Q: What does r2SCAN meta-GGA give for Ti5Hf [Immm, #71]?
A: The elastic constant C44 is 59.0 GPa, the elastic constant C55 is 58.5 GPa and the elastic constant C66 is 58.5 GPa.